CoCuSi2As2 [#160] was studied in SevenNet-l3i5 (machine-learned potential), where its unit-cell volume (hexagonal axes, Z = 3) equals 273.5 Å³ and its volume per atom equals 15.20 Å³.
Within PBE+U, CdNi3Zn4O8 [P3m1] is found to have a unit-cell volume (Z = 1) of 204.3 Å³.